Computed values

At the optB88-vdW level, Ag3Cu in I4/mmm shows a cell volume V (Z = 2) of 130.2 Å³.

At the DFT (PBEsol) level, ordered Cs2Rb0.5K0.5P in P-6m2 shows a cell volume (8 atoms) of 327.2 Å³.

At the PBE+D3 level, ordered AlP0.25As0.5Sb0.25 in Pm shows a unit cell volume of 191.3 Å³, a number of atoms in the cell of 8 and a volume per atom of 23.92 Å³.

According to optB88-vdW, CrSe2 in P-3m1 has a cell volume V (Z = 1) of 61.38 Å³.

According to PET-OMAD-S (machine-learned potential), zinc-blende GaAs in F-43m has a unit-cell volume of 181.7 Å³ and a number of atoms in the cell of 8.

At the DFT (PBEsol) level, SnGe in P6_3mc shows a cell volume of 114.1 Å³ and a number of formula units Z of 2.

According to PET-OMat-S (machine-learned potential), GaB2N2As in P3m1 has a conventional cell volume (6 atoms) of 63.62 Å³.

At the r2SCAN meta-GGA level, LaRhTe in R3m shows a unit-cell volume (hexagonal axes, Z = 15) of 1120 Å³.

According to r2SCAN meta-GGA, Li4SrPt in Pmma has a cell volume of 268.3 Å³ and a number of atoms in the cell of 12.

At the SevenNet-0+D3(BJ) (machine-learned potential) level, ScInGaAlO6 in R3 shows a cell volume V (hexagonal axes) of 313.9 Å³, a number of formula units Z of 3 and a volume per atom of 10.46 Å³.

At the DFT (PBEsol) level, Cd4SnSe3Te2 in R3m shows a cell volume (hexagonal axes, 30 atoms) of 746.5 Å³ and a volume per atom of 24.88 Å³.

At the PET-OMAD-S (machine-learned potential) level, Nb5V2C3N4 in Imm2 shows a conventional cell volume (Z = 2) of 285.9 Å³.

According to r2SCAN meta-GGA, ScHf2Zr7 in Immm has a conventional cell volume of 462.8 Å³ and a number of atoms in the cell of 20.

According to DFT-LDA, VNbC2 in P4/mmm has a cell volume V (4 atoms) of 39.43 Å³ and a volume per atom of 9.857 Å³.

At the r2SCAN meta-GGA level, KAgBr2 in R-3m shows a volume of the unit cell (hexagonal axes) of 351.1 Å³, a number of formula units Z of 3 and a volume per atom of 29.26 Å³.

At the DFT-LDA level, Hf6CN in P312 shows a unit cell volume of 134.5 Å³ and a number of atoms in the cell of 8.